Simulation summary

r2SCAN+U+rVV10 predicts that CsIn2TiCl6 (space group C2/m) has an energy above hull of 45 meV/atom and a density of 3.29 g/cm³. DFT (r2SCAN) gives AlAsTe (space group P2_13) an energy above hull of 92 meV/atom, a cohesive energy of 3.27 eV/atom, a density of 5.52 g/cm³ and a formation energy with spin-orbit coupling of -0.355 eV/atom. r2SCAN+rVV10 predicts that Sb2Se2S (space group R-3m) has an energy above hull of 24 meV/atom, a cohesive energy of 3.09 eV/atom, a density of 5.50 g/cm³ and a formation energy with spin-orbit coupling of -0.266 eV/atom. DFT (r2SCAN) gives K2Sn(BO3)2 (space group R-3m) an energy above hull of 5 meV/atom, a cohesive energy of 5.43 eV/atom, a density of 3.80 g/cm³ and a formation energy with spin-orbit coupling of -2.297 eV/atom. r2SCAN+rVV10 gives C7H8CuIN2O2 (space group P-1) an energy above hull of 199 meV/atom, a cohesive energy of 4.72 eV/atom, a density of 2.55 g/cm³ and a formation energy with spin-orbit coupling of -0.267 eV/atom. DFT (r2SCAN) predicts that TlNpO2(CO3) (space group P6_3/mmc) has an energy above hull of 0.0 meV/atom, a cohesive energy of 5.78 eV/atom, a density of 7.26 g/cm³ and a formation energy with spin-orbit coupling of -2.220 eV/atom. r2SCAN+rVV10 gives CsCeSe2 (space group P6_3/mmc) an energy above hull of 0.0 meV/atom, a cohesive energy of 4.66 eV/atom and a density of 5.13 g/cm³. r2SCAN+rVV10 gives Rb3GeS3 (space group C2/m) an energy above hull of 0.0 meV/atom, a cohesive energy of 3.48 eV/atom and a density of 3.30 g/cm³. DFT (r2SCAN) gives Sr3CrN4 (space group Pmn2_1) an energy above hull of 169 meV/atom, a cohesive energy of 4.42 eV/atom and a density of 4.24 g/cm³. DFT (r2SCAN) predicts that KMnScS3 (space group Cmcm) has an energy above hull of 24 meV/atom, a cohesive energy of 4.53 eV/atom and a density of 2.82 g/cm³. DFT (r2SCAN) predicts that Y3BeCrS7 (space group P6_3) has an energy above hull of 48 meV/atom, a cohesive energy of 5.24 eV/atom and a density of 3.82 g/cm³. DFT (r2SCAN) predicts that CaAgGe2O6 (space group C2/c) has an energy above hull of 67 meV/atom, a cohesive energy of 4.77 eV/atom and a density of 4.72 g/cm³.